r2SCAN with HSE06 band edges gives S vacancy in Cu2ZnIn2S5 (space group Cm) (site 2a at 0.5 0 0.77, in the growth that favours it most) (remark: further charges may be stable) a formation energy at the VBM for charge state +2 of 1.17 eV and a formation energy at the VBM for charge state 0 of 1.35 eV. r2SCAN+rVV10 with HSE06 band edges gives Al$_{\mathrm{Si}}$ in orthorhombic SiS$_2$ (space group Ibam, no. 72) (optimal growth conditions for forming the defect) a formation energy at the VBM for charge state +1 of 1.93 eV, a formation energy at the VBM for charge state 0 of 1.18 eV and a formation energy at the VBM for charge state -1 of 2.18 eV. r2SCAN+rVV10 with HSE06 band edges predicts that Al on Mg's site in MgHgCd2S4 (space group I-42m) (in the growth that favours it most) has a formation energy at the VBM for charge state +1 of -1.56 eV, a formation energy at the VBM for charge state 0 of 0.63 eV and a formation energy at the VBM for charge state -1 of 3.61 eV. r2SCAN+rVV10 with HSE06 band edges gives Vac$_{\mathrm{Mo}}$ in MoW$_2$Se$_6$ (space group P$\bar{6}$m2, no. 187) (optimal growth conditions for forming the defect) a formation energy at the VBM for charge state -4 of 7.32 eV. r2SCAN+rVV10 with HSE06 band edges gives Li on Zn's site in Ag2ZnSnTe4 (space group I-4) (in the growth that favours it most) a formation energy at the VBM for charge state 0 of 0.56 eV and a formation energy at the VBM for charge state -1 of 0.60 eV. r2SCAN with HSE06 band edges gives O vacancy in BaV8O21 (space group P-1) (site 2i at 0.32 0.69 0.74, in the growth that favours it most) (remark: further charges may be stable) a formation energy at the VBM for charge state +2 of -3.54 eV, a formation energy at the VBM for charge state +1 of -1.32 eV and a formation energy at the VBM for charge state 0 of 1.05 eV. r2SCAN+rVV10 with HSE06 band edges predicts that Te$_{\mathrm{Sb}}$ in Sb$_2$Te$_3$ (space group C2/m, no. 12) (4i, frac. coords. 0.24 0 0.68, growth conditions minimizing the defect's E$_{form}$) has a formation energy at the VBM for charge state +1 of 0.20 eV and a formation energy at the VBM for charge state -1 of 0.94 eV. r2SCAN+rVV10 with HSE06 band edges gives Cd on Mg's site in MgHg2CdTe4 (space group I-42m) (in the growth that favours it most) a formation energy at the VBM for charge state +2 of 0.63 eV and a formation energy at the VBM for charge state 0 of -0.03 eV. r2SCAN with HSE06 band edges gives Eu$_{\mathrm{Cd}}$ in stannite SnCdCu$_2$S$_4$ (space group I$\bar{4}$2m, no. 121) (optimal growth conditions for forming the defect) a formation energy at the VBM for charge state 0 of 1.08 eV. r2SCAN with HSE06 band edges gives N on O's site in CaH2P2O7 (space group C2/c) (site 4e at 0 0.53 0.25, in the growth that favours it most) a formation energy at the VBM for charge state +3 of 0.40 eV, a formation energy at the VBM for charge state +2 of 1.21 eV, a formation energy at the VBM for charge state 0 of 3.48 eV and a formation energy at the VBM for charge state -1 of 6.21 eV. r2SCAN+rVV10 with HSE06 band edges predicts that H$_{\mathrm{i}}$ in 1T-HfS$_2$ (optimal growth conditions for forming the defect) has a formation energy at the VBM for charge state +1 of 0.01 eV and a formation energy at the VBM for charge state -1 of 3.36 eV. r2SCAN with HSE06 band edges gives H$_{\mathrm{i}}$ in Ca$_2$B$_6$O$_{11}$ (space group P2$_1$/c, no. 14) (optimal growth conditions for forming the defect) a formation energy at the VBM for charge state +1 of -1.88 eV and a formation energy at the VBM for charge state -1 of 5.71 eV. r2SCAN with HSE06 band edges gives N$_{\mathrm{i}}$ in WZn$_3$N$_4$ (space group Pmn2$_1$, no. 31) (chemical potential limit: equilibrium with host decomposition phases) (remark: further charges may be stable) a formation energy at the VBM for charge state +2 of 1.94 eV, a formation energy at the VBM for charge state +1 of 2.51 eV, a formation energy at the VBM for charge state 0 of 3.94 eV, a formation energy at the VBM for charge state -1 of 6.47 eV and a formation energy at the VBM for charge state -2 of 11.15 eV. r2SCAN with HSE06 band edges gives F$_{\mathrm{i}}$ in AlYF$_6$ (space group Fm$\bar{3}$m, no. 225) (optimal growth conditions for forming the defect) a formation energy at the VBM for charge state 0 of 1.79 eV and a formation energy at the VBM for charge state -1 of 4.77 eV. r2SCAN with HSE06 band edges predicts that Co$_{\mathrm{As}}$ in aktashite (Hg$_3$Cu$_6$As$_4$S$_{12}$) (9b site (0.17, 0.12, 0.99), under growth conditions most favorable to the defect) has a formation energy at the VBM for charge state 0 of 1.47 eV, a formation energy at the VBM for charge state -1 of 2.01 eV, a formation energy at the VBM for charge state -2 of 3.30 eV, a formation energy at the VBM for charge state -3 of 4.81 eV and a formation energy at the VBM for charge state -4 of 6.32 eV. r2SCAN with HSE06 band edges predicts that As$_{\mathrm{Sb}}$ in NiYSb (space group F$\bar{4}$3m, no. 216) (optimal growth conditions for forming the defect) has a formation energy at the VBM for charge state 0 of 0.67 eV. r2SCAN+rVV10 with HSE06 band edges gives Cs$_{\mathrm{Sm}}$ in SmCsSiS$_4$ (space group P2$_1$2$_1$2$_1$, no. 19) (optimal growth conditions for forming the defect) a formation energy at the VBM for charge state -1 of 3.42 eV and a formation energy at the VBM for charge state -2 of 4.99 eV. r2SCAN with HSE06 band edges predicts that Vac$_{\mathrm{Al}}$ in AlGa$_7$P$_8$ (space group F$\bar{4}$3m, no. 216) (optimal growth conditions for forming the defect) (remark: further charges may be stable) has a formation energy at the VBM for charge state +1 of 2.03 eV, a formation energy at the VBM for charge state 0 of 3.51 eV, a formation energy at the VBM for charge state -1 of 4.21 eV, a formation energy at the VBM for charge state -2 of 5.27 eV and a formation energy at the VBM for charge state -3 of 6.60 eV. r2SCAN with HSE06 band edges gives S$_{\mathrm{Cl}}$ in CaOHCl (space group P6$_3$mc, no. 186) (optimal growth conditions for forming the defect) (remark: further charges may be stable) a formation energy at the VBM for charge state 0 of 1.92 eV and a formation energy at the VBM for charge state -1 of 4.56 eV. r2SCAN with HSE06 band edges predicts that Al on Zn's site in LaZnPO (space group P4/nmm) (in the growth that favours it most) (remark: further charges may be stable) has a formation energy at the VBM for charge state +1 of 0.04 eV and a formation energy at the VBM for charge state 0 of 1.47 eV. r2SCAN with HSE06 band edges predicts that H$_{\mathrm{i}}$ in TiZr$_3$Pb$_4$O$_{12}$ (space group P1, no. 1) (optimal growth conditions for forming the defect) has a formation energy at the VBM for charge state +1 of -1.34 eV and a formation energy at the VBM for charge state -1 of 4.97 eV. r2SCAN with HSE06 band edges gives S$_{\mathrm{In}}$ in InAuS (space group P2$_1$/c, no. 14) (optimal growth conditions for forming the defect) a formation energy at the VBM for charge state +3 of 2.67 eV, a formation energy at the VBM for charge state +2 of 2.47 eV, a formation energy at the VBM for charge state +1 of 2.34 eV, a formation energy at the VBM for charge state 0 of 3.03 eV, a formation energy at the VBM for charge state -1 of 3.79 eV and a formation energy at the VBM for charge state -2 of 5.32 eV. r2SCAN+rVV10 with HSE06 band edges predicts that Vac$_{\mathrm{Cd}}$ in CdMgTeSe (space group R3m, no. 160) (optimal growth conditions for forming the defect) (remark: further charges may be stable) has a formation energy at the VBM for charge state +2 of 1.73 eV, a formation energy at the VBM for charge state -1 of 1.83 eV and a formation energy at the VBM for charge state -2 of 2.90 eV. r2SCAN with HSE06 band edges gives S on N's site in Mg2NbN3 (space group C2/c) (site 4e at 0 0.1 0.25, in the growth that favours it most) (remark: further charges may be stable) a formation energy at the VBM for charge state 0 of 2.95 eV.